First-principles data

Crystal	Symmetry	System	Functional	Result	expt.
t-HfO2	-	-	r²SCAN	calculated band gap 5.27 eV	HfO2 (phase not stated): band gap 6.0 eV (gate oxide)
Ce2ON	R-3m, No. 166	-	HSE	sizes of the largest moments within atomic spheres (Ce) 0.92 μB	-
Sn3F8	P21/c, No. 14	sulfur on the fluorine site, Wyck. 4e, frac. coords [0.31, 0.04, 0.14]	r²SCAN+rVV10 with HSE06 band edges	transition level below conduction band (+3/+2) 4.21 eV; transition level above valence band (+2/+1) 0.91 eV; transition level below conduction band (+2/+1) 3.59 eV; transition level above valence band (+1/0) 1.62 eV; transition level below conduction band (+1/0) 2.88 eV	-
Mg2Ni7Al12	P-6, No. 174	-	r²SCAN	plasma frequency 3.41 eV; rms Fermi velocity 4.18 ×10⁵ m/s; resistivity times mean free path 21.2 ×10⁻¹⁶ Ω m²; lowest plasma frequency 3.13 eV; highest plasma frequency 3.89 eV; resistivity times mean free path along best axis 13.8 ×10⁻¹⁶ Ω m²	-
Mg2Ga2S5	C2/m, No. 12	-	r²SCAN+D3(BJ)	mean electron effective mass 0.24 electron masses	-
SrPdCd4	P-6m2, No. 187	-	GGA-PBEsol	volume 22.7 Å³ per atom	-
Ag2Te2Se	P-1, No. 2	-	r²SCAN+rVV10	field gradient Vzz (Se) -40.2 ×10²¹ V/m²; field gradient's asymmetry (Se) 0.60	-
Rb2MgTe2	Ibam	at 300 K	r²SCAN+rVV10	cubic forces at classical thermal displacements percent of harmonic 25; four phonon percent of heat carrying phonons scattering 14; tunnelling percent of conductivity 12	-
RbHg2RuBr8	P-1, No. 2	-	r²SCAN+rVV10	formation energy -0.73 eV per atom	-
CsMgAgS2	Cmme	+1.5% biaxial strain in the (010) plane	HSE	volume 28.9 Å³ per atom	-
WC-type ZrTe (11-20)/monoclinic ZnSiO3 (110) interface, lattice match 2	-	-	r²SCAN+rVV10	shortest distance across 2.19 Å; interface dipole -0.504 eV	-
ordered AlP0.4Sb0.6	I-4m2, No. 119	-	r²SCAN	lowest optical phonon at the zone centre (negative if imaginary) 60.63 cm⁻¹; mean lattice thermal conductivity at 300 K 30.11 W/(m K); lattice thermal conductivity across the c axis at 300 K 35.62 W/(m K); mean lattice thermal conductivity at 300 K with a single isotope of each element 30.81 W/(m K)	-